Calculated properties

formula & space group & functional & result \\
\hline
Ni3Sn & Pmmn & r²SCAN & shear modulus 67 GPa; Young's modulus E 179 GPa \\
Ba2 S6 Th1 & P4$_2$/nmc, #137 & r²SCAN and r²SCAN+rVV10 & highest longitudinal-optic (LO) polar mode frequency 500 cm⁻¹ \\